Computed values

Formula, Space group, Method, Result
delta-CuTi, -, DFT-PBEsol, unit cell volume 27.33 Å³; number of atoms in the cell 2
BaO6 (barium ozonide), C2/c, DFT-PBEsol, cell volume V (28 atoms) 412.1 Å³
Al2Ga2SbPAs2, C2, DFT (r2SCAN), unit cell volume 378.0 Å³; number of formula units Z 2
Sn2C3Si3, R3m, PET-OMAD-S (machine-learned potential), unit cell volume (hexagonal axes) 366.1 Å³; number of formula units Z 3
Si2GeSb4, P2_1/m, MACE-MPA-0 (machine-learned potential), unit cell volume (14 atoms) 453.8 Å³
TiHfN, P-3m1, DFT (r2SCAN), volume of the unit cell (Z = 2) 83.82 Å³; volume per atom 13.97 Å³
PtPdCo6Si8, R3, GFN1-xTB (tight binding), volume of the unit cell (hexagonal axes) 596.0 Å³; number of formula units Z 3
Fe2Ni5Mn, I4/mmm, PET-OMat-S (machine-learned potential), conventional cell volume (16 atoms) 179.8 Å³
Al9WTa2, Fmmm, MACE-MPA-0 (machine-learned potential), unit cell volume 718.0 Å³; number of atoms in the cell 48; volume per atom 14.96 Å³
NbSi5C4Ge2, P3m1, SevenNet-0 (machine-learned potential), volume of the unit cell (12 atoms) 167.3 Å³
V2ScB6, P6/mmm, DFT (r2SCAN), unit cell volume 75.61 Å³; number of formula units Z 1
ZnNiSc2, P4/mmm, hybrid DFT (HSE06), cell volume V 69.13 Å³; number of atoms in the cell 4
GaTlCs2F6, R3, DFT (r2SCAN), unit cell volume (hexagonal axes) 608.4 Å³; number of formula units Z 3
Ba2CaSnS4, P2/m, r2SCAN+rVV10, unit-cell volume 224.2 Å³; number of atoms in the cell 8
LiZr2Mo, P4/mmm, DFT (r2SCAN), volume of the conventional unit cell (4 atoms) 81.16 Å³
NiAgCuAl, F-43m, DFT-PBE, conventional cell volume 218.8 Å³; number of atoms in the cell 16
Co2Pt5Ru3Si5, R3m, DFT-PBEsol, unit cell volume (hexagonal axes) 683.6 Å³; number of formula units Z 3
AlRuTaTi, P4mm, PET-OMat-S (machine-learned potential), unit cell volume (4 atoms) 64.03 Å³
Ga2Nb3LaB4, P2/c, DFT (r2SCAN), conventional cell volume (80 atoms) 1183 Å³
β-manganese monoboride, -, DFT (r2SCAN), volume of the unit cell 66.56 Å³; number of formula units Z 4; volume per atom 8.320 Å³
Cd5OS4, I-4, DFT (r2SCAN), volume of the conventional unit cell (20 atoms) 464.0 Å³; volume per atom 23.20 Å³
TaN (tantalum nitride), P6_3/mmc, hybrid DFT (HSE06), volume of the unit cell 41.98 Å³; number of formula units Z 2; volume per atom 10.50 Å³
Al6RhTi, P4/mmm, hybrid DFT (HSE06), conventional cell volume (Z = 1) 119.4 Å³
Ac2Ba2GeSe2S, Pmma, DFT (r2SCAN), unit-cell volume 546.7 Å³; number of formula units Z 2; volume per atom 34.17 Å³
GaAl2MoSc2, C2/m, DFT (LDA), unit-cell volume 202.4 Å³; number of formula units Z 2; volume per atom 16.87 Å³
Ti2GeWN6, R3, DFT (r2SCAN), "volume of the conventional unit cell (hexagonal axes, Z = 3) 313.5 Å³"
GaInBi2C2O2, P3m1, SevenNet-0+D3(BJ) (machine-learned potential), conventional cell volume 127.4 Å³; number of atoms in the cell 8; volume per atom 15.92 Å³
W6GaInTe6, Pm, DFT (r2SCAN), unit cell volume 367.8 Å³; number of formula units Z 1
Pd2Co5Fe3, P3m1, DFT (r2SCAN), unit cell volume (Z = 1) 121.6 Å³
Ga5InP2As4, P3m1, MACE-MPA-0 (machine-learned potential), volume of the unit cell 284.9 Å³; number of atoms in the cell 12
RaN6 (radium azide), P-1, DFT (r2SCAN), cell volume (Z = 2) 224.1 Å³
Pd4Ge2Si3, Amm2, DFT-PBE, cell volume 288.4 Å³; number of atoms in the cell 18